DFT results

ordered Ga1.75Al0.25O3 (P-1, no. 2), substitutional promethium impurity at the gallium site (Pm_Ga), Wyckoff site 2i, x = 0.28, y = 0.04, z = 0.04 by r2SCAN with HSE06 band edges → ZPL position for electron capture by a center of charge +1 3.55 eV, lattice relaxation energy for electron capture by the +1 charge state 1.14 eV, average vibrational quantum for electron capture by a centre of charge +1 59 meV, S (Huang–Rhys, lower bound) for e⁻ capture at q = +1 19.3, classical barrier for nonradiative electron capture in the +1 charge state 1.26 eV, PL peak position for radiative electron capture by the +1 charge state 2.40 eV
CaSnO3 (R3c) by rigid-ion Morse (force field) → lowest optical phonon frequency at Γ (imaginary shown as negative) 114.8 cm^-1
Cu4Se4Ti (I-42m, no. 121) by r2SCAN + spin-orbit coupling (remark: The undoped crystal's own electrons and holes change the coefficient by 10 μV/K or more up to 10¹⁸ per cm³ at 900 K, and the second set's often at heavier doping and lower temperature too. Those values hang on the gap, and on giving electrons and holes the same relaxation time. r2SCAN usually makes a gap too narrow. HSE06 gives these bands a gap of 2.05 eV) → Seebeck coefficient S (undoped, DOS scattering, 900 K) -219 uV/K
Zr2Ru5GaB2 (P4/mbm) by DFT (r2SCAN) → Ga 4p PDOS per atom integrated over occupied states 2.2, Ga 4p-band center vs. EF (occupied states) -3.15 eV, B 2p PDOS per atom integrated over occupied states 2.4, B 2p-band center vs. EF (occupied states) -3.98 eV
CsSbH2Cl8 (P-1), Mo on Sb's site by r2SCAN+rVV10 with HSE06 band edges → emission linewidth at 300 K for electron capture by the +1 charge state 0.41 eV
InSbSeSn (R3m, no. 160) by HSE06 + spin-orbit coupling → thermopower S (undoped, a direction, 300 K) 31 uV/K, thermopower S (undoped, a direction, 600 K) 29 uV/K, thermopower S (undoped, a direction, 900 K) 24 uV/K, intrinsic Seebeck coefficient along the c axis at 300 K -16 uV/K, intrinsic Seebeck coefficient along the c axis at 600 K -31 uV/K, intrinsic Seebeck coefficient along the c axis at 900 K -38 uV/K
CuZn5 (P-62m) by DFT (r2SCAN) → unscreened Drude plasma energy 7.75 eV, smallest eigenvalue of the unscreened plasma frequency tensor 7.37 eV, lowest volume plasmon energy Ep 12.08 eV, solar absorptance of an opaque sample 27 %, daylight transmittance of a 10 nm film 9 %, width of the energy range where the principal components of Re ε differ in sign 0.00 eV
LaO6PtSb (P312, no. 149), T = 300 K by DFT (r2SCAN) → lattice thermal conductivity κL 8.8 W/mK, monoisotopic lattice thermal conductivity 8.8 W/mK, lattice thermal conductivity at a crystallite size of 100 nm 5.8 W/mK, thermal diffusivity of the lattice 3.9 mm²/s, isochoric heat capacity per unit volume 2.24 MJ/(m³ K), heat-capacity-weighted anharmonic phonon linewidth as a percentage of frequency 0.85
melt-quenched amorphous GaGeSiTe (atomic ratio Ga:Ge:Si:Te = 5:31:16:48) by a learned potential → mass density 4.859 g/cm3, number density 31.893 atoms/nm³, mean coordination number 3.129
lanthanum hafnium oxynitride (I2_12_12_1, no. 24) by DFT (r2SCAN) → formation energy relative to the convex hull 4 meV per atom, cohesive energy per atom 7.26 eV/atom, ρ 8.68 g/cm3, formation energy with SOC -3.106 eV/atom
SbSe6Sn3 (P2_1/m, no. 11) by r2SCAN+rVV10 → electronic density of states at the Fermi level N(EF) 0.26 per eV per atom
CaNiPuS3 (Cmcm) by DFT (r2SCAN) → avg. Bader vol. (Ca) 13.7 Å³, avg. Bader vol. (Ni) 12.9 Å³, avg. Bader vol. (Pu) 18.9 Å³, avg. Bader vol. (S) 25.6 Å³